Computed values

We ran PBEsol+DMFT on ThCr2Si2-type LaCo2Si2 and found that its electronic heat capacity coefficient is 9.545 mJ/(mol K²).
We ran r2SCAN+rVV10 on amorphous Ta2O5-PbO-ZrO2 (molar ratio 37:34.2:28.8) (remark: a learned potential made the glass) and found that its vibrational entropy at room temperature is 2.75 k_B per atom and its zero-point energy is 65.2 meV per atom.
We ran r2SCAN+U+rVV10 on monoclinic K2Co(CO3)2·4H2O in P21/c and found that its S_vib(50 K) is 32 J/(mol K), its S_vib(100 K) is 104 J/(mol K), its S_vib(200 K) is 239 J/(mol K), its S_vib(298 K) is 347 J/(mol K), its S_vib(600 K) is 596 J/(mol K) and its S_vib(1000 K) is 821 J/(mol K).
We ran r2SCAN, harmonic, at constant volume on cubic beryllium telluride (BeTe) in F-43m and found that its CV(298 K) from r2SCAN harmonic phonons is 41.4 J/(mol K).
When anti-CdI2-type dititanium monoxide (Ti2O) in P-3m1 (uniaxially strained by -3% along [1-100]) is calculated with PBEsol+DMFT, the electronic heat capacity coefficient is 3.255 mJ/(mol K²).
We ran PBEsol+DMFT on orthorhombic RuCu in Amm2 and found that its electronic heat capacity coefficient is 6.122 mJ/(mol K²).
When Hf3Fe2Si3 in Cmcm (double counting: fixed, bands: r2scan, kelvin: 600) is calculated with r2SCAN+DMFT at 600 K with a fixed double counting, the proportion of states on the magnetic ions at the poorer edge of the DMFT band gap, defined as 0 if the gap is absent or set by a broad band is 0.00 % and the electronic heat capacity coefficient by DMFT is 15.68 mJ/(mol K²).
We ran r2SCAN+rVV10 on trigonal Cs2UAsSe6 in P-3m1 and found that its E above hull is 106 meV per atom, its E_coh is 3.64 eV per atom, its DOS(EF) is 0.29 per eV per atom, its γ_bare is 6.8 mJ/(mol K²), its density is 5.60 g/cm³ and its formation energy E_f calculated with spin–orbit coupling (SOC) is -0.976 eV per atom.
When monoclinic Co2RhBr8 in C2/m is calculated with r2SCAN+U+rVV10, the E above hull is 112 meV per atom, the DOS(EF) is 0.39 per eV per atom, the γ_bare is 10.2 mJ/(mol K²) and the density is 4.72 g/cm³.
When ilmenite-type sodium metaniobate (NaNbO3) is calculated with r2SCAN, harmonic, at constant volume, the CV(298 K) from r2SCAN harmonic phonons is 95.5 J/(mol K).
We ran r2SCAN on orthorhombic Co3Ga2Ge in Cmmm and found that its E above hull is 56 meV per atom, its E_coh is 4.06 eV per atom, its DOS(EF) is 0.34 per eV per atom, its γ_bare is 4.74 mJ/(mol K²) and its density is 9.20 g/cm³.
When hexagonal Laves phase MoBe2 is calculated with r2SCAN, the Cv (T = 50 K) is 3.0 J/(mol K), the Cv (T = 100 K) is 14.7 J/(mol K), the Cv (T = 200 K) is 38.4 J/(mol K), the Cv (T = 298 K) is 53.1 J/(mol K), the Cv (T = 600 K) is 68.1 J/(mol K) and the Cv (T = 1000 K) is 72.3 J/(mol K).
We ran PBEsol+DMFT on rhombohedral Pd4HgO8 in R-3m (at the lattice parameters of Pd4ZnO8) and found that its electronic heat capacity coefficient is 28.08 mJ/(mol K²).
When cubic Rb4PbPa3O12 in Im-3m is calculated with r2SCAN, the E above hull is 52 meV per atom, the E_coh is 5.71 eV per atom, the DOS(EF) is 0.51 per eV per atom, the γ_bare is 24.0 mJ/(mol K²), the density is 7.21 g/cm³ and the formation energy E_f calculated with spin–orbit coupling (SOC) is -2.776 eV per atom.
We ran r2SCAN on rhombohedral BaGe(BO3)2 in R-3 and found that its Cv (T = 50 K) is 26 J/(mol K), its Cv (T = 100 K) is 63 J/(mol K), its Cv (T = 200 K) is 120 J/(mol K), its Cv (T = 298 K) is 157 J/(mol K), its Cv (T = 600 K) is 211 J/(mol K) and its Cv (T = 1000 K) is 233 J/(mol K).
When tetragonal Zr4TiAg in P4/mmm is calculated with PBEsol+DMFT, the electronic heat capacity coefficient is 22.878 mJ/(mol K²).
We ran PBEsol+DMFT on cubic Cr6SnSi in Pm-3 and found that its electronic heat capacity coefficient is 17.232 mJ/(mol K²).
When orthorhombic LaNi in Cmcm is calculated with r2SCAN, the Cv (T = 50 K) is 29.8 J/(mol K), the Cv (T = 100 K) is 43.2 J/(mol K), the Cv (T = 200 K) is 48.0 J/(mol K), the Cv (T = 298 K) is 49.0 J/(mol K), the Cv (T = 600 K) is 49.6 J/(mol K) and the Cv (T = 1000 K) is 49.8 J/(mol K).
When BaSrRhSi in R3m is calculated with PBEsol+DMFT, the electronic heat capacity coefficient is 14.832 mJ/(mol K²).
When monoclinic RbSm(CO3)2 in C2/c is calculated with r2SCAN, the S_vib(50 K) is 26 J/(mol K), the S_vib(100 K) is 76 J/(mol K), the S_vib(200 K) is 157 J/(mol K), the S_vib(298 K) is 217 J/(mol K), the S_vib(600 K) is 348 J/(mol K) and the S_vib(1000 K) is 460 J/(mol K).
We ran PET-OMat, harmonic, at constant volume, on a structure that the potential relaxed and DFT didn't on orthorhombic CaIr2O5 in Pnnm and found that its lattice specific heat Cv at 298 K (harmonic phonons, ML potential) is 148.8 J/(mol K).
When BaPt4B4 in I4/m is calculated with r2SCAN, the E above hull is 77 meV per atom, the E_coh is 5.96 eV per atom, the DOS(EF) is 0.19 per eV per atom, the γ_bare is 3.96 mJ/(mol K²), the density is 12.5 g/cm³ and the formation energy E_f calculated with spin–orbit coupling (SOC) is -0.444 eV per atom.
When orthorhombic Mn2Rh3Ir3 in Pmmm is calculated with r2SCAN, the E above hull is 20 meV per atom, the E_coh is 5.75 eV per atom, the DOS(EF) is 0.94 per eV per atom, the γ_bare is 17.60 mJ/(mol K²), the density is 14.97 g/cm³ and the formation energy E_f calculated with spin–orbit coupling (SOC) is -0.234 eV per atom.
We ran r2SCAN+rVV10 on Cs2PbCl6 in Fm-3m and found that its S_vib(50 K) is 77.4 J/(mol K), its S_vib(100 K) is 173.7 J/(mol K), its S_vib(200 K) is 305.1 J/(mol K), its S_vib(298 K) is 389.7 J/(mol K), its S_vib(600 K) is 542.7 J/(mol K) and its S_vib(1000 K) is 657.0 J/(mol K).
When rhombohedral Pd3Tl2S2 in R-3m is calculated with r2SCAN, the Cv (T = 50 K) is 81.2 J/(mol K), the Cv (T = 100 K) is 123.9 J/(mol K), the Cv (T = 200 K) is 155.4 J/(mol K), the Cv (T = 298 K) is 165.2 J/(mol K), the Cv (T = 600 K) is 172.2 J/(mol K) and the Cv (T = 1000 K) is 173.6 J/(mol K).
We ran PBEsol+DMFT on hexagonal Hf2ReCo3 in P63/mmc and found that its electronic heat capacity coefficient is 8.616 mJ/(mol K²).
When YNi4Rh in F-43m is calculated with r2SCAN, the E above hull is 108 meV per atom, the E_coh is 4.93 eV per atom, the DOS(EF) is 1.07 per eV per atom, the γ_bare is 15.06 mJ/(mol K²) and the density is 8.81 g/cm³.
We ran r2SCAN on Zr4Ni2S in C2/m and found that its E above hull is 45 meV per atom, its E_coh is 5.76 eV per atom, its DOS(EF) is 0.61 per eV per atom, its γ_bare is 10.15 mJ/(mol K²) and its density is 6.66 g/cm³.
We ran r2SCAN on tetragonal Sc12RuAl3 in P4/mmm and found that its E above hull is 98 meV per atom, its E_coh is 4.31 eV per atom, its DOS(EF) is 0.77 per eV per atom, its γ_bare is 29.0 mJ/(mol K²) and its density is 3.50 g/cm³.
We ran r2SCAN on Hf3Fe2Rh in P4/mmm and found that its E above hull is 32 meV per atom, its E_coh is 6.06 eV per atom, its DOS(EF) is 0.45 per eV per atom, its γ_bare is 6.30 mJ/(mol K²), its density is 12.87 g/cm³ and its formation energy E_f calculated with spin–orbit coupling (SOC) is -0.426 eV per atom.
When Ni3Co2 in Cmmm is calculated with PBEsol+DMFT, the electronic heat capacity coefficient is 81.85 mJ/(mol K²).
We ran r2SCAN on orthorhombic CaScGa2 in Amm2 and found that its E above hull is 70 meV per atom, its E_coh is 3.49 eV per atom, its DOS(EF) is 0.43 per eV per atom, its γ_bare is 4.04 mJ/(mol K²) and its density is 4.09 g/cm³.